AlNb4C3 (P63/mmc), dilute O impurity | r²SCAN | enthalpy of solution of O substituting for C -3.46 eV | enthalpy of solution of O substituting for C at the solubility limit 1.73 eV | O_C defect relaxation volume ΔV_rel 1.3 Å^3